{"formula": "HgFe2Cl8", "sg": "C2/m, #12", "xc": "HSE06", "calculated energy band gap [eV]": 3.23}
{"formula": "InTiTaO6", "sg": "P-31c", "xc": "r2SCAN", "indium electric field gradient (V_zz) [×10²¹ V/m²]": 0.153, "asymmetry parameter of the electric field gradient at In": 0.00, "In quadrupolar coupling constant C_Q (absolute value) [MHz]": 2.85, "highest NQR transition frequency for In [MHz]": 0.474, "titanium electric field gradient (V_zz) [×10²¹ V/m²]": 1.29, "asymmetry parameter of the electric field gradient at Ti": 0.00}
{"formula": "Sc2TiCu3", "sg": "Cmmm, #65", "xc": "r2SCAN", "magnetization M [μ_B/atom]": 0.21}
{"formula": "Ni5InTe", "sg": "P4/mmm, #123", "xc": "r2SCAN", "unscreened Drude ħω_p [eV]": 3.56, "minimum unscreened plasma energy over polarizations [eV]": 3.30, "lowest plasmon energy [eV]": 16.66, "Q_LSP (−ε′/ε″) at 633 nm": 0.73, "solar absorptivity of the opaque material [%]": 35, "visible light transmittance of a 10 nm film [%]": 33}
{"formula": "Co5Si", "sg": "Cmmm, #65", "xc": "r2SCAN", "bulk elastic modulus [GPa]": 210}
{"formula": "V5CoIr4", "sg": "P4/mmm", "xc": "r2SCAN", "formation energy [eV atom⁻¹]": -0.46}
{"formula": "BiInTe3", "sg": "P21/m, #11", "case": "electron carriers", "xc": "HSE06 + spin-orbit coupling", "Seebeck coefficient at 600 K and a carrier concentration of 1e+18 cm⁻³ [μV/K]": -127, "Seebeck coefficient at 600 K and a carrier concentration of 1e+19 cm⁻³ [μV/K]": -217, "Seebeck coefficient at 600 K and a carrier concentration of 1e+20 cm⁻³ [μV/K]": -110}
{"formula": "Hg2As2O7", "sg": "P-1, #2", "xc": "r2SCAN", "convex hull distance ΔE_hull [meV per atom]": 27, "atomization energy per atom [eV atom⁻¹]": 3.41, "calculated density [g/cm³]": 7.02, "ΔH_f (incl. SOC) [eV atom⁻¹]": -0.989}
{"formula": "Sr3CaMn2FeO10", "sg": "I4mm", "xc": "r2SCAN+U", "average volume per atom [Å³ per atom]": 11.7}
{"formula": "TaNiRhIr", "sg": "Pmmm, #47", "xc": "r2SCAN", "unscreened Drude ħω_p [eV]": 4.13, "minimum unscreened plasma energy over polarizations [eV]": 3.59, "lowest plasmon energy [eV]": 9.53, "solar absorptivity of the opaque material [%]": 41, "visible light transmittance of a 10 nm film [%]": 9, "width of the photon-energy range with hyperbolic dispersion [eV]": 0.00}
{"formula": "a-In0.79Ga0.21Ox", "xc": "r2SCAN", "remark": "a learned potential made the glass", "low-frequency dielectric constant": 16.217}
{"formula": "paracelsian (barium aluminosilicate)", "case": "electron carriers", "xc": "HSE06 + spin-orbit coupling", "Seebeck coefficient at 300 K and a carrier concentration of 1e+18 cm⁻³ [μV/K]": -396, "Seebeck coefficient at 300 K and a carrier concentration of 1e+19 cm⁻³ [μV/K]": -206, "Seebeck coefficient at 300 K and a carrier concentration of 1e+20 cm⁻³ [μV/K]": -64}
{"formula": "Ta5GaSn2(2 1 0) surface", "sg": "I4/mcm, #140", "xc": "r2SCAN", "surface energy per unit area [J m-2]": 2.10}
{"formula": "Ac4CuO7", "sg": "C2/m, #12", "xc": "r2SCAN", "average volume per atom [Å³ per atom]": 16.8}
{"formula": "orthorhombic TbVO3", "xc": "r2SCAN+U", "formation energy [eV atom⁻¹]": -3.30}
{"formula": "La2Ir2Te", "sg": "P63/mmc, #194", "xc": "r2SCAN+rVV10", "La 5d projected DOS at the Fermi level (states/eV per La atom)": 0.12, "La 4f projected DOS at the Fermi level (states/eV per La atom)": 0.025, "Ir 5d projected DOS at the Fermi level (states/eV per Ir atom)": 0.49, "Te 5s projected DOS at the Fermi level (states/eV per Te atom)": 0.002, "Te 5p projected DOS at the Fermi level (states/eV per Te atom)": 0.028}
{"formula": "Y3Au3Bi4", "sg": "I-43d, #220", "case": "substitutional oxygen on the bismuth site", "xc": "r2SCAN+rVV10 with HSE06 band edges", "remark": "further charges may be stable", "no. of unpaired e⁻ (charge +1)": 0.00, "no. of unpaired e⁻ (charge -1)": 0.00, "no. of unpaired e⁻ (charge -2)": 1}
{"formula": "TaMn7Ni8Sb8", "sg": "F-43m, #216", "xc": "r2SCAN", "maximum on-site magnetic moment [μB]": 3.96, "saturation magnetization [T]": 0.85, "abs((N_↑ − N_↓)/(N_↑ + N_↓)) at E_F [%]": 92, "energy gain of the FM state over the most stable alternative spin configuration [meV per magnetic atom]": 55}
{"formula": "InAlCl6", "sg": "C2, #5", "xc": "M06-SX", "calculated energy band gap [eV]": 5.72}
{"formula": "Na2FeO3", "sg": "P-1, #2", "xc": "r2SCAN+U", "convex hull distance ΔE_hull [meV per atom]": 20, "calculated density [g/cm³]": 3.84}
{"formula": "PbFCl-type neodymium oxychloride", "case": "positive charge carriers (holes)", "xc": "HSE06", "Seebeck coefficient at 300 K and a carrier concentration of 1e+18 cm⁻³ [μV/K]": 748, "Seebeck coefficient at 300 K and a carrier concentration of 1e+19 cm⁻³ [μV/K]": 549, "Seebeck coefficient at 300 K and a carrier concentration of 1e+20 cm⁻³ [μV/K]": 353, "Seebeck coefficient at 300 K and a carrier concentration of 1e+21 cm⁻³ [μV/K]": 170}
{"formula": "MgZn7O8", "sg": "P3m1", "case": "(11-20) surface, ending in half a plane of Zn4O4 over MgZn3O4, from the bulk band edges", "xc": "r2SCAN", "CBM depth below vacuum [eV]": 4.72}
{"formula": "Hf3ZrO8", "sg": "P1, #1", "case": "calculated at 600 K", "xc": "r2SCAN", "lattice contribution to the thermal conductivity [W/m·K]": 4.8, "phonon thermal conductivity of the isotopically pure crystal [W/m·K]": 4.8, "κ_lat (grain size 100 nm) [W/m·K]": 3.7, "phonon thermal diffusivity D_ph [mm²/s]": 1.4, "volumetric heat capacity at constant volume [MJ/(m³ K)]": 3.42, "heat-capacity-weighted phonon–phonon linewidth in per cent of frequency": 3.9}
{"formula": "LaRuO4F", "sg": "C2/m, #12", "xc": "r2SCAN", "stiffness matrix element C11 [GPa]": 66.4, "stiffness matrix element C12 [GPa]": 22.6, "stiffness matrix element C13 [GPa]": 40.6, "stiffness matrix element C22 [GPa]": 119, "stiffness matrix element C23 [GPa]": 26.8, "stiffness matrix element C33 [GPa]": 92.8}
{"formula": "LaCuMgTe3", "sg": "P21/m, #11", "xc": "r2SCAN+rVV10", "∂E_g/∂p [meV/GPa]": -30.6, "calculated bandgap volume deformation potential α_V [eV]": 1.41, "calculated V(∂E_g^dir/∂V) [eV]": 0.90, "bulk modulus (K) [GPa]": 46.2}
{"formula": "SrNi2BiSb", "sg": "P21/m, #11", "xc": "r2SCAN", "wavelength of the dip in reflectivity [nm]": 480, "R_min at the reflectivity dip [%]": 31}
{"formula": "Zn2GeO4", "sg": "R-3", "xc": "r2SCAN", "electron DOS effective mass [m_0]": 0.31, "conduction band effective density of states N_c at 300 K [per cm³]": 4.2e+18, "energy difference between the first and second conduction bands [eV]": 2.70, "effective mass (holes) [m_0]": 5.5, "m_h* (DOS) [m_0]": 8.4, "VB effective density of states at 300 K [per cm³]": 6.1e+20}
{"formula": "MnWO4", "sg": "P2/c", "xc": "revPBE", "formation energy [eV atom⁻¹]": -1.85, "observed": "formation enthalpy -1305 kJ/mol (monoclinic, 298 K)"}
{"formula": "film of arsenic telluride (001) [C2/m] on Zn3Mo2O9 (001) [P21/m]", "xc": "r2SCAN+rVV10", "W_sep [J m-2]": 0.37, "minimum interfacial distance [Å]": 2.49, "interface dipole Δ [eV]": -0.68}
{"formula": "Zn2AlO2N", "sg": "Cmc21, #36", "case": "nitrogen monovacancy, at the chemical potentials of the host's decomposition phases", "xc": "r2SCAN with HSE06 band edges", "remark": "further charges may be stable", "ΔE_f(q = +3) with the Fermi energy at the VBM [eV]": -1.24, "ΔE_f(q = +2) with the Fermi energy at the VBM [eV]": -0.13, "ΔE_f(q = +1) with the Fermi energy at the VBM [eV]": 0.73}
{"formula": "Im-3m Nb(100) on Pmc21 ScAlN2(010) [wurtzite (10-10)]", "xc": "r2SCAN+rVV10 with HSE06 band edges", "remark": "this method failed a lab check: a barrier's change between two metals on one substrate", "n-type barrier height [eV]": 1.65, "p-type barrier height [eV]": 2.56}
{"formula": "Sc3Mn2Ga6(0 1 1) surface", "sg": "Pnma, #62", "xc": "r2SCAN", "ΔE_ads of undissociated NH3 at the r²SCAN level [eV]": -1.24}